PBE0 run on rutile GeO2 (P42/mnm), O vacancy finished: metastable (+2/+1) CTL above the VBM = 3.14 eV, metastable (+1/0) CTL above the VBM = 2.90 eV
r2SCAN meta-GGA run on wurtzite AlN (P63mc), Be on Al's site next to Be on Al's site finished: metastable acceptor ionization energy (0/-1) = 0.39 eV